According to r2SCAN, a (110) film of Ir2ZnAl (about 13 Å thick, with Cu for the outermost Ir) (remark: doubtful) has an electronic density of states near the Fermi level (within about 0.2 eV) of 0.296 states/eV per atom.
According to PBEsol+SOC, rock-salt InP in Fm-3m (+2.4% uniaxial strain along [110]) has an electronic density of states near the Fermi level (within about 0.2 eV) of 0.549 states/eV per atom and a mean Fermi velocity ⟨v_F⟩ of 7.228 10⁵ m/s.
According to LDA, an atomically thin sheet of Mn2SSe2 has an electronic density of states near the Fermi level (within about 0.2 eV) of 0.806 states/eV per atom, a spin polarisation of the electronic states near the Fermi level of 29.02 % and a maximum site-projected spin moment of 3.081 μB.
At the PBEsol level, a (010) surface slab of TiNiCu2 (about 8 Å thick (on the ordered crystal's own axes), with Pt for the outermost Cu) (remark: doubtful: the cells may differ in a second way, such as a distortion that only some of them made, so their differences needn't come from the stated change) shows an electronic density of states near the Fermi level (within about 0.2 eV) of 0.743 states/eV per atom.